Computed values

rhombohedral V$_{3}$CaRb$_{2}$F$_{12}$ (R$\bar{3}$m, #166) was studied in r2SCAN+U, where its magnetic moment on the vanadium atom equals 1.78 μ_B.
Within HSE06, triclinic TeSO$_{5}$ (P$\bar{1}$, #2) is found to have a calculated E$_{g}$ (monolayer) of 4.79 eV.